Simulation summary

Task: estimate the r2SCAN, from the elastic constants result for UAsSe in P4/nmm.
Answer: longitudinal sound speed of a polycrystal 4.02 km/s, shear sound speed of a polycrystal 2.34 km/s and Debye temperature from the elastic constants 270 K

Q: What does r2SCAN+D4 give for PoTe₂O₆ in P2₁/c (remark: without LO-TO splitting)?
A: The top optical phonon is 746 cm-1.

Q: What does r2SCAN give for Li₂IrCu intermetallic in Pmmm (remark: the magnetic order is undecided)?
A: The net moment is 0.06 μB/atom.

Task: estimate the MACE-MPA-0+D3(BJ) (machine-learned potential) result for a sheet of InGaSeTe in R3m (1 layer).
Answer: cleavage energy 0.39 J/m2

Q: What does PET-OMAD-S (machine-learned potential) give for ordered HgTe₀.₂₅S₀.₇₅ in P4̄3m?
A: The energy of formation is -0.15 eV/atom.

Task: estimate the PBEsol result for TiH₂ (titanium(II) hydride) in P4₂/mnm.
Answer: lowest optical phonon at the zone centre (negative if imaginary) -596.5 cm⁻¹

Task: estimate the SCAN result for ScCd intermetallic in Pm3̄m (same cell size and shape as AgCd).
Answer: density of states within about 0.2 eV of the Fermi level 0.711 states/eV per atom and mean Fermi velocity 4.524 10⁵ m/s

Task: estimate the r2SCAN result for barium tantalum nitride (BaTaN₂) in P4/nmm.
Answer: density 8.34 g/cm³, energy above competing phases 152 meV/atom, cohesive energy 6.05 eV/atom and states at Fermi level 0.46 per eV per atom

Task: estimate the r2SCAN result for SrGa₂ (strontium digallide) in Imma.
Answer: energy of formation -0.55 eV/atom

Q: What does r2SCAN give for ZnTh(BO₃)₂ in P4̄n2?
A: The volume is 12.5 Å³/atom.

Task: estimate the r2SCAN result for InBAs₂ in I4̄2d.
Answer: net moment 0.00 μB/atom

Task: estimate the vdW-DF-cx result for half-Heusler HfNiSi.
Answer: mean electron mass 0.64 m_e

Q: What does PBE give for CsCl-type LaHg?
A: The density of states within about 0.2 eV of the Fermi level is 1.452 states/eV per atom and the mean Fermi velocity is 3.171 10⁵ m/s.

Task: estimate the PBEsol result for sodium strontium phosphide (Na₂₀Sr₆P₃) in P3̄ (wavelength: 633, thickness: 10).
Answer: yellowness b* 9, chroma C* 11, share of sunlight that a flat surface absorbs 26 %, transmittance of daylight through a film 10 nm thick 76 %, width of the hyperbolic range of photon energy 0.15 eV and contrast of the reflectance between polarisations at 633 nm 18 points

Task: estimate the PBE+D3(BJ) result for ordered AlSb₀.₇₅P₀.₂₅ in P4̄3m.
Answer: energy of mixing from AlP and AlSb in the F-43m structure 50.26 meV/atom

Q: What does PBEsol give for Sn₃STe₂ in P3̄m1?
A: The lowest optical phonon at the zone centre (negative if imaginary) is 11.32 cm⁻¹.

Task: estimate the PBEsol result for zinc-blende AlP in F-43m.
Answer: lattice constant a 5.468 Å, density 2.355 g/cm³ and mean distance to the nearest neighbour 2.368 Å
In experiments on it, a = 5.45 Å (300 K) and the density is 2.4 g/cm³ (cubic, 300 K).

Q: What does r2SCAN+U give for Ni2BrCl3 in R-3m?
A: The volume is 21.3 Å³/atom.

Q: What does PBEsol give for AgCl in P63mc?
A: The lowest optical phonon at the zone centre (negative if imaginary) is 11.27 cm⁻¹.

Q: What does G0W0 from r2SCAN give for ullmannite-type IrSbSe in P213 (start: r²SCAN)?
A: The least direct gap by G0W0 from r2SCAN is 2.01 eV and the excess of the least direct gap over the band gap by G0W0 from r2SCAN is 0.27 eV.

Q: What does r2SCAN+rVV10 give for La2Os2I in P63/mmc?
A: The net moment is 0.04 μB/atom.

Q: What does MACE-MPA-0 (machine-learned potential) give for scandium zinc aluminum oxide (ScZnAlO₄) in R3m?
A: The elastic constant C44 is 58.72 GPa, the Poisson's ratio (Hill average) is 0.327, the longitudinal speed of sound in a polycrystal is 7.805 km/s, the transverse speed of sound in a polycrystal is 3.961 km/s and the elastic Debye temperature is 591.8 K.

Q: What does LDA give for a 2D sheet of platinum nickel selenide (PtNiSe₂) (double layer, interlayer rotation 180°, Se–Se eclipsed across the interface)?
A: The density of states within about 0.2 eV of the Fermi level is 0.518 states/eV per atom.

Q: What does PBE give for hafnium niobium oxide (Hf₂Nb₂O₉) in R3̄m?
A: The energy of formation is -2.95 eV/atom.